| formula | symmetry | method | cell volume (Z = 1) [Å³] | volume per atom [Å³] |
|---|---|---|---|---|
| Mg3GeO | Pm-3m | r²SCAN+D3(BJ) | 72.25 | 14.45 |